Calculated properties

| Crystal | Symmetry | Functional | Direction-averaged plasma frequency [eV] |
|---|---|---|---|
| monoclinic Dy₅S₇ | C2/m, No. 12 | r²SCAN+rVV10, from the Fermi surface | 2.24 |
| hexagonal Ni₃SrS₃ | P6₃/m, No. 176 | r²SCAN+rVV10, from the Fermi surface | 2.69 |
| GaSc₂C MAX phase | - | r²SCAN, from the Fermi surface | 3.69 |
| DyNiGa4 | Cmcm | r²SCAN, from the Fermi surface | 4.81 |
| rhombohedral NbTiC₂ | R-3m, No. 166 | r²SCAN, from the Fermi surface | 5.88 |
| orthorhombic AgY₃ | Pnma, No. 62 | r²SCAN, from the Fermi surface | 1.22 |
| orthorhombic InTe₃ | Cmcm, No. 63 | r²SCAN+rVV10, from the Fermi surface | 5.81 |
| tetragonal RhMg₂Sc₂ | I4/mmm, No. 139 | r²SCAN, from the Fermi surface | 3.86 |
| D0a Cu₃Ti | - | r²SCAN, from the Fermi surface | 3.75 |
| orthorhombic RuReTa₄ | Cmmm, No. 65 | r²SCAN, from the Fermi surface | 4.94 |